With PBE+D3(BJ), we obtain for In₂CdSiO₆ (P6̄m2, no. 187) a unit cell volume of 129.7 Å³ and a number of atoms in the cell of 10.
Calculations on MoNbCo₂S₆ (C2/m, no. 12) with r²SCAN+rVV10 yield a unit cell volume (Z = 8) of 1293 Å³.
With r²SCAN, we obtain for Ca2AsI (R-3m) a unit cell volume (hexagonal axes, Z = 3) of 372.2 Å³.
Calculations on MoVFeO₇ (P1̄, no. 2) with r²SCAN+U yield a unit cell volume (Z = 2) of 462.4 Å³.
With GGA-PBE, we obtain for SnPdPu (P6̄2m, no. 189) a unit cell volume (Z = 3) of 204.8 Å³.
With HSE, we obtain for BiLi₃S₄ (I4̄2m, no. 121) a unit cell volume of 358.8 Å³, a number of atoms in the cell of 16 and a volume per atom of 22.42 Å³.
Calculations on UNa₂S₃ (C2/m, no. 12) with GGA-PBEsol yield a unit cell volume (24 atoms) of 533.2 Å³.
Calculations on Cs2PbF6 (Fm-3m) with r²SCAN yield a unit cell volume of 790.2 Å³ and a number of formula units Z of 4.
Calculations on CuBa₂O₂Br (R3̄m, no. 166) with r²SCAN+rVV10 yield a unit cell volume (hexagonal axes) of 462.1 Å³ and a number of atoms in the cell of 18.
Calculations on Hf₂Si (I4/mcm, no. 140) with HSE yield a unit cell volume (12 atoms) of 224.2 Å³ and a volume per atom of 18.69 Å³.
With GGA-PBEsol, we obtain for Ni₇SiAs₂ (I4/mmm, no. 139) a unit cell volume of 239.5 Å³ and a number of atoms in the cell of 20.
With r²SCAN, we obtain for Fe₃Y (R3̄m, no. 166) a unit cell volume (hexagonal axes, 36 atoms) of 568.4 Å³ and a volume per atom of 15.79 Å³.
With LDA, we obtain for ScCuOSe (P4/nmm, no. 129) a unit cell volume of 110.9 Å³ and a number of formula units Z of 2.
With PET-MAD-S 1.6 (machine-learned potential), we obtain for ScLuN₂ (R3m, no. 160) a unit cell volume (hexagonal axes) of 583.5 Å³ and a number of atoms in the cell of 48.
With r²SCAN+rVV10, we obtain for Ge₃Si₁₁ (Imm2, no. 44) a unit cell volume (28 atoms) of 575.5 Å³.
With HSE, we obtain for Sc2In3Ga3N8 (P3m1) a unit cell volume of 218.1 Å³ and a number of formula units Z of 1.
With SevenNet-l3i5 (machine-learned potential), we obtain for Mo3WS6 (Pm) a unit cell volume of 167.7 Å³, a number of atoms in the cell of 10 and a volume per atom of 16.77 Å³.
Calculations on AlGa₂InO₆ (Cm, no. 8) with GGA-PBEsol yield a unit cell volume of 219.5 Å³ and a number of atoms in the cell of 20.
Calculations on NiAgIn (P63/mmc) with GGA-PBE yield a unit cell volume (6 atoms) of 101.7 Å³ and a volume per atom of 16.95 Å³.
Calculations on IrNi₁₄Fe (Amm2, no. 38) with r²SCAN yield a unit cell volume of 350.1 Å³, a number of formula units Z of 2 and a volume per atom of 10.94 Å³.
Calculations on CaZnBr2 (R-3m) with GGA-PBEsol (remark: doubtful: two programs disagree under PBEsol) yield a unit cell volume (hexagonal axes) of 468.4 Å³ and a number of formula units Z of 3.
With WC, we obtain for Al₂Ga₃N₂Sb₃ (Cm, no. 8) a unit cell volume (20 atoms) of 403.3 Å³.
With r²SCAN+rVV10, we obtain for Al₄PdSi (P4/mmm, no. 123) a unit cell volume (Z = 1) of 103.6 Å³.
With r²SCAN+rVV10, we obtain for LaTl₂LiCl₆ (P2₁/c, no. 14) a unit cell volume of 555.0 Å³ and a number of formula units Z of 2.
Calculations on Pt₉Re (P6̄m2, no. 187) with PET-OMat-S (machine-learned potential) yield a unit cell volume (Z = 1) of 156.1 Å³ and a volume per atom of 15.61 Å³.
With GGA-PBEsol, we obtain for Zr₃HfPb₄O₁₂ (I4mm, no. 107) a unit cell volume (40 atoms) of 572.6 Å³.
Calculations on C₂₈H₁₂F₂I₂N₄S₁₂ (P1̄, no. 2) with r²SCAN+rVV10 yield a unit cell volume of 836.4 Å³ and a number of atoms in the cell of 60.
With HSE, we obtain for CoAu3Ta4 (P-3m1) a unit cell volume (8 atoms) of 151.7 Å³ and a volume per atom of 18.96 Å³.
Calculations on TiCr₂AlN₄ (P3m1, no. 156) with r²SCAN yield a unit cell volume (Z = 2) of 152.3 Å³.
With MACE-MPA-0+D3(BJ) (machine-learned potential), we obtain for SnZrS₄ (P3m1, no. 156) a unit cell volume (Z = 1) of 132.7 Å³ and a volume per atom of 22.12 Å³.
With PET-MAD-S 1.6 (machine-learned potential), we obtain for Al₃Cu₂Ag (P3̄m1, no. 164) a unit cell volume of 84.94 Å³, a number of formula units Z of 1 and a volume per atom of 14.16 Å³.
With r²SCAN+D3, we obtain for B2 NiTi (Pm3̄m, no. 221) a unit cell volume (Z = 1) of 26.20 Å³.